DFT results

At the r²SCAN+DMFT at 600 K with a fixed double counting level, Nb3W3Mn7 (R3m, #160) (double counting: fixed, bands: r2scan, kelvin: 600) shows a share of the density of states projected onto magnetic ions at the poorer gap edge in dynamical mean-field theory (0 if there is no gap or a wide band sets it) of 0.00 %.
According to r²SCAN+rVV10, Ge24As32Te44 glass (at.%) (remark: a learned potential made the glass) has a specific mass of 5.25 g/cm3.
According to r²SCAN+rVV10, Rb2AlBr5 (I4mm, #107) has an electron effective mass m_n* (density of states) of 0.49 m_0, a N_C (300 K) of 8.6e+18 per cm³, an energy separation to the next conduction band of 1.27 eV, a hole mass of 2.0 m_0, a valence band DOS mass of 2.9 m_0 and a N_v at 300 K of 1.2e+20 per cm³.
At the HSE06+BSE level, C5FeO5 (C2/c, #15) (1 GPa) shows a first bright exciton energy E_X of 2.499 eV.
According to r²SCAN+rVV10, Y(OH)2Br (P2_1/m, #11) has a cell volume per atom of 12.5 Å3/atom.
At the r²SCAN+rVV10 level, Au2O(SeO3)2 (Pba2) (at 300 K) shows a lattice thermal conductivity (κ_l) along [100] of 4.5 W/m·K, a phonon thermal conductivity along b of 3.8 W/m·K and a phonon thermal conductivity parallel to c of 1.3 W/m·K.
At the r²SCAN level, La3Mg7Ag4 (C2/m) shows a bulk modulus B of 49 GPa.
At the r²SCAN level, SrCaZn2Si2 (P-3m1, #164) shows a cell volume per atom of 22.4 Å3/atom.
According to r²SCAN, AgGaSn2 (P4/mmm, #123) has a shear modulus G of 8.9 GPa, an elastic modulus (E) of 25.5 GPa, a transverse contraction ratio of 0.43, a volumetric mass density of 7.72 g/cm3, a K of 57.7 GPa and a universal elastic anisotropy index of 0.60.
According to r²SCAN, In8GaBi2 (C2/m) has a N(E_F) with SOC of 0.44 per eV per atom.
According to optB88-vdW, NiAs-type IrSn (P6_3/mmc, #194) has a density of states N(E) averaged over approximately E_F ± 0.2 eV of 0.395 states/eV per atom and a mean Fermi velocity ⟨v_F⟩ of 7.681 10⁵ m/s.
According to r²SCAN, Mg2WMoN4 (P-6m2) has a number of electrons in occupied 5d states per W atom of 4.0, a centre of gravity of the occupied W 5d states with respect to the top of the valence band of -4.73 eV, a number of electrons in occupied 4d states per Mo atom of 4.3, a centre of gravity of the occupied Mo 4d states with respect to the top of the valence band of -4.68 eV, a number of electrons in occupied 2p states per N atom of 4.4 and a centre of gravity of the occupied N 2p states with respect to the top of the valence band of -5.25 eV.
According to r²SCAN+rVV10, PS2 (C2, #5) has a stiffness matrix element C11 of 112 GPa, a stiffness matrix element C12 of 22.0 GPa, a stiffness matrix element C13 of 10.0 GPa, a stiffness matrix element C22 of 24.8 GPa, a stiffness matrix element C23 of 5.5 GPa and a stiffness matrix element C33 of 22.2 GPa.
According to r²SCAN+U shifted to the HSE06 gap, LuMnF7 (P2_1/m, #11) has a n(589 nm) at 6° from the a axis of 1.62, a b-axis refractive index at 589 nm of 1.64 and a refractive index (589 nm, nearly ⊥ ab plane) of 1.67.
According to r²SCAN, SrPd2ZnGa (I-4m2) has a zz component of the Ga electric-field-gradient tensor in its principal axis system of -1.60 ×10²¹ V/m², a (V_xx − V_yy)/V_zz at the Ga site of 0.00, an absolute value of eQV_zz/h at the gallium nucleus of 6.61 MHz and a highest zero-field quadrupole resonance frequency of the Ga nuclei of 3.30 MHz.
According to r²SCAN+rVV10, Y6Te5Se (C2/m, #12) has a Re(ε) at 633 nm of -2.6 and an absorptive part ε_2 of the complex permittivity for 633 nm light of 5.3.
According to r²SCAN+DMFT at 600 K, Mg2VO4 (I4_1/amd, #141) has a share of the density of states projected onto magnetic ions at the poorer gap edge in dynamical mean-field theory (0 if there is no gap or a wide band sets it) of 79 %.
According to r²SCAN, a dilute Mn solute in Zr2Ga3 (Fdd2) (remark: it replaces Ga) has a dissolution enthalpy under solute-saturated conditions of 0.30 eV, a ΔV on adding the solute of 0.9 Å³ per solute atom and an impurity moment μ_imp of 3.5 μ_B.
According to r²SCAN and r²SCAN+rVV10, CdIn4P4Se (R3m, #160) has a frequency of the highest polar LO mode of 339 cm^-1.
According to r²SCAN, Pd3AgGa2 (P4/mmm, #123) has a bulk modulus B of 146 GPa.
At the HSE level, aluminum substituting for zinc (Al_Zn) in wurtz-kesterite Ag2ZnSiS4 (remark: further charges may be stable) shows a transition level (1+/1-) above E_v of 2.81 eV and a transition level (1+/1-) below E_c of 0.14 eV.
At the r²SCAN level, Zr2FeZn (P4/mmm, #123) shows an unscreened plasma energy of the conduction electrons of 3.73 eV, an unscreened plasma energy (minimum over polarisation directions) of 3.46 eV, a lowest-energy plasmon of 15.31 eV, a solar absorptance at zero transmittance of 46 %, a visible light transmittance of a 10 nm film of 24 % and a spectral extent of optical hyperbolicity of 0.00 eV.
According to HSE, Be3HgTe4 (P-43m) (+3% biaxial strain in the (110) plane) has a calculated minimum direct band gap of 1.589 eV.
According to HSE, an oxygen self-interstitial (O_i) in aluminum orthotantalate (AlTaO4) (C2/m, #12) has a double donor level (2+/1+) above E_v of 0.18 eV, a double donor level (2+/1+) below E_c of 5.56 eV, a donor level (1+/0) above E_v of 1.85 eV, a donor level (1+/0) below E_c of 3.89 eV, a transition level (0/2-) above E_v of 3.06 eV and a transition level (0/2-) below E_c of 2.68 eV.
At the r²SCAN level, Zr3N (Cmme, #67) shows an average Bader volume per Zr atom of 19.7 Å3 and an average Bader volume per N atom of 12.7 Å3.
At the PET-OMat-S (machine-learned potential) level, NbMo2SiC4 (P3m1, #156) (P3m1 site ordering, fraction of unlike pairs = 30%) shows a Debye characteristic temperature from elastic data of 406.8 K.
According to GW (G0W0 from HSE06), In3Al2P3Sb2 (Imm2, #44) ([100] axis strained uniaxially by +1%) has a calculated energy band gap of 1.29 eV.
According to r²SCAN+rVV10, Tl(0001) on Sn-ended Zr2SnC(0001) (211 MAX structure) has a separation work of 1.39 J m⁻², a metal–substrate work of adhesion W_a (not exceeding 2σ_metal) of 0.938 J m⁻², a wetting angle θ of 0 degrees and an interfacial distance of 2.91 Å.
At the r²SCAN+rVV10 level, rock-salt SrSe (Fm-3m) (at 300 K) shows a phonon frequency at 50% of cumulative κ_lat (grain size 100 nm) of 90 cm^-1 and a phonon frequency at 90% of cumulative κ_lat (grain size 100 nm) of 137 cm^-1.
At the HSE06 + SOC level, n-type carriers in MgBeSn2P4 (I-4, #82) shows a peak τ-scaled power factor σS²/τ at 300 K of 16 ×10¹⁰ W/(m K² s), a peak τ-scaled power factor σS²/τ at 600 K of 56 ×10¹⁰ W/(m K² s) and a peak τ-scaled power factor σS²/τ at 900 K of 99 ×10¹⁰ W/(m K² s).
At the optB86b-vdW level, MgCd2Hg2Se5 (I-4m2, #119) ([110] axis strained uniaxially by -3.6%) shows an energy relative to the unstrained structure of 2.318 meV atom⁻¹ and a uniaxial stress (tension positive) of -0.650 GPa.
According to GGA-PBEsol, YTiC (P4/nmm) has a cell volume per atom of 17.1 Å3/atom.